## BaTa4O6 (001) surface in P4/mmm, no. 123, BaO termination above 2 O and, on the other side, 2 O termination above Ta
DFT-r2SCAN results
averaged surface energy E_surf: 1.20 J m-2
isotropic part of the mean tensile surface stress: 2.6 N/m

## LuB2C2 (101) surface in P4/mbm, no. 127, Lu termination above BC and, on the other side, BC termination above BC
DFT-r2SCAN results
averaged surface energy E_surf: 1.92 J m-2
isotropic part of the mean tensile surface stress: 1.7 N/m